Computed values

Formula & Space group & System & Method & Remark & Result \\
\hline
monoclinic Sr$_7$Mg$_5$Cd$_{12}$As$_{16}$ & No. 12 & element: Mg & a learned potential, harmonic, on a structure that the potential relaxed and DFT didn't & - & highest phonon at Γ without the LO shift by a learned potential 266 cm⁻¹; lowest phonon among the waves that double the cell (negative if imaginary) by a learned potential 16 cm⁻¹; top of the phonon spectrum by a learned potential 271 cm⁻¹; mean phonon frequency by a learned potential 134 cm⁻¹; vibrational entropy at 298 K by a learned potential 1568 J/(mol K); mean frequency of Mg's vibrations by a learned potential 193 cm⁻¹ \\
tetragonal ZnGa$_3$ & No. 123 & - & r2SCAN & - & energy above hull 149 meV/atom; cohesive energy 2.35 eV/atom; states at Fermi level 0.37 per eV per atom; unenhanced Sommerfeld coefficient 3.52 mJ/(mol K²); density 6.55 g/cm³ \\
rhombohedral Mg$_4$NiPd$_3$ & No. 166 & - & r2SCAN & - & energy above hull 30 meV/atom; cohesive energy 3.52 eV/atom; states at Fermi level 0.48 per eV per atom; unenhanced Sommerfeld coefficient 8.96 mJ/(mol K²); density 6.48 g/cm³ \\
trigonal Nb$_2$Au$_4$Cd$_3$ & No. 164 & - & PBEsol+DMFT & - & electronic heat capacity coefficient γ 16.848 mJ/(mol K²) \\
Rh5Ir2Zn & I4/mmm & - & r2SCAN & - & energy above hull 46 meV/atom; cohesive energy 5.45 eV/atom; states at Fermi level 1.07 per eV per atom; unenhanced Sommerfeld coefficient 20.16 mJ/(mol K²); density 14.46 g/cm³; formation energy with spin-orbit coupling -0.090 eV/atom \\
rhombohedral Cu$_3$Mn$_3$O$_8$ & No. 166 & - & r2SCAN+U & - & energy above hull 26 meV/atom; states at Fermi level 0.39 per eV per atom; unenhanced Sommerfeld coefficient 12.9 mJ/(mol K²); density 5.59 g/cm³ \\
Ba2CuSb2 & C2/m & - & r2SCAN+rVV10 & - & energy above hull 30 meV/atom; cohesive energy 3.80 eV/atom; states at Fermi level 0.05 per eV per atom; unenhanced Sommerfeld coefficient 0.65 mJ/(mol K²); density 5.88 g/cm³; formation energy with spin-orbit coupling -0.962 eV/atom \\
Hf3N4 & Fd-3m & - & r2SCAN & - & isochoric heat capacity (50 K) 26.6 J/(mol K); isochoric heat capacity (100 K) 59.5 J/(mol K); isochoric heat capacity (200 K) 105.0 J/(mol K); isochoric heat capacity (298 K) 132.3 J/(mol K); isochoric heat capacity (600 K) 161.7 J/(mol K); isochoric heat capacity (1000 K) 169.4 J/(mol K) \\
V4GeSiN2 & P-6m2 & (11-20) surface, 4.4 Å film & PBEsol+DMFT & - & electronic heat capacity coefficient γ 27.312 mJ/(mol K²) \\
tetragonal Co$_3$Pt$_2$Al & No. 123 & - & PBEsol+DMFT & - & electronic heat capacity coefficient γ 106.92 mJ/(mol K²) \\
tetragonal La$_2$InGa$_2$ & No. 127 & - & r2SCAN & - & energy above hull 42 meV/atom; cohesive energy 3.90 eV/atom; states at Fermi level 0.70 per eV per atom; unenhanced Sommerfeld coefficient 8.25 mJ/(mol K²); density 6.66 g/cm³ \\
hexagonal Ti$_3$Pd$_2$PtIn$_3$ & No. 189 & +3.6% strain applied along the [0001] axis & PBEsol+DMFT & - & electronic heat capacity coefficient γ 24.939 mJ/(mol K²) \\
rhombohedral Cu$_4$SnP$_{10}$ & No. 160 & - & r2SCAN, harmonic, at constant volume & - & harmonic heat capacity at 298 K by r2SCAN 318 J/(mol K) \\
tetragonal Ti$_2$Mg & No. 139 & - & PBEsol+DMFT & - & electronic heat capacity coefficient γ 5.709 mJ/(mol K²) \\
rhombohedral CdZnTeSe & No. 160 & - & r2SCAN+rVV10 & - & vibrational entropy (50 K) 30.4 J/(mol K); vibrational entropy (100 K) 71.2 J/(mol K); vibrational entropy (200 K) 129.6 J/(mol K); vibrational entropy (298 K) 167.2 J/(mol K); vibrational entropy (600 K) 235.6 J/(mol K); vibrational entropy (1000 K) 286.4 J/(mol K) \\
rhombohedral ordered Ba$_{0.5}$Sr$_{0.5}$O & No. 166 & - & r2SCAN, harmonic, at constant volume & - & harmonic heat capacity at 298 K by r2SCAN 46.0 J/(mol K) \\
tetragonal FeIr$_9$Cu$_2$ & No. 123 & - & PBEsol+DMFT & - & electronic heat capacity coefficient γ 38.14 mJ/(mol K²) \\
PtV2S2Se4 & C2/m & - & PBEsol+DMFT & - & electronic heat capacity coefficient γ 5.940 mJ/(mol K²) \\
ZnB2O4 & No. 15 & - & r2SCAN & - & isochoric heat capacity (50 K) 9.8 J/(mol K); isochoric heat capacity (100 K) 28.7 J/(mol K); isochoric heat capacity (200 K) 65.1 J/(mol K); isochoric heat capacity (298 K) 95.2 J/(mol K); isochoric heat capacity (600 K) 143.5 J/(mol K); isochoric heat capacity (1000 K) 161.7 J/(mol K) \\
monoclinic TaNi$_2$S$_3$ & No. 11 & - & r2SCAN+rVV10 & - & energy above hull 102 meV/atom; cohesive energy 5.30 eV/atom; states at Fermi level 0.58 per eV per atom; unenhanced Sommerfeld coefficient 8.28 mJ/(mol K²); density 6.40 g/cm³; formation energy with spin-orbit coupling -0.733 eV/atom \\
orthorhombic AgZnGa$_2$ & No. 53 & - & r2SCAN & - & energy above hull 106 meV/atom; cohesive energy 2.42 eV/atom; states at Fermi level 0.30 per eV per atom; unenhanced Sommerfeld coefficient 2.88 mJ/(mol K²); density 7.59 g/cm³ \\
Sc4Se2S & Cmmm & - & r2SCAN & - & energy above hull 96 meV/atom; cohesive energy 5.03 eV/atom; states at Fermi level 0.47 per eV per atom; unenhanced Sommerfeld coefficient 7.70 mJ/(mol K²); density 4.14 g/cm³ \\
rhombohedral ordered Ga$_{0.5}$Al$_{0.5}$N & No. 160 & - & PET-OMAD-S (machine-learned potential) & - & lowest optical phonon at the zone centre (negative if imaginary) 110.7 cm⁻¹; mean linear thermal expansion coefficient at 300 K 3.713 10⁻⁶/K; thermal expansion coefficient across the c axis at 300 K 3.840 10⁻⁶/K; thermal expansion coefficient along the c axis at 300 K 3.458 10⁻⁶/K; mean Grüneisen parameter at 300 K 0.826; heat capacity at constant pressure at 300 K 33.42 J/(mol K) \\
FeSi2 & Fm-3m & - & PBEsol+DMFT & - & electronic heat capacity coefficient γ 9.906 mJ/(mol K²) \\
orthorhombic Y$_3$MgRh$_3$Zn$_2$ & No. 38 & - & r2SCAN & - & energy above hull 10 meV/atom; cohesive energy 4.42 eV/atom; states at Fermi level 0.47 per eV per atom; unenhanced Sommerfeld coefficient 10.08 mJ/(mol K²); density 6.98 g/cm³ \\
tetragonal BaRh$_2$AsP & No. 107 & - & PBEsol+DMFT & - & electronic heat capacity coefficient γ 8.910 mJ/(mol K²) \\
amorphous Sb27As18Se55 & - & - & r2SCAN+rVV10 & a learned potential made the glass & vibrational entropy at 300 K 5.28 k_B per atom; zero-point energy 23.2 meV/atom \\
Ni2AuPb & Fm-3m & - & PBEsol+DMFT & - & electronic heat capacity coefficient γ 7.980 mJ/(mol K²) \\
Ti2FeAl3 & P63/mmc & - & r2SCAN & - & energy above hull 45 meV/atom; cohesive energy 4.51 eV/atom; states at Fermi level 0.70 per eV per atom; unenhanced Sommerfeld coefficient 9.96 mJ/(mol K²); density 4.28 g/cm³ \\
VPt2 & Cmcm & - & PBEsol+DMFT & - & electronic heat capacity coefficient γ 8.814 mJ/(mol K²) \\
antiperovskite Co$_3$MgC & - & - & PBEsol+DMFT & - & electronic heat capacity coefficient γ 21.780 mJ/(mol K²) \\
tetragonal GaRh$_3$ & No. 139 & - & PBEsol+DMFT & - & electronic heat capacity coefficient γ 7.168 mJ/(mol K²) \\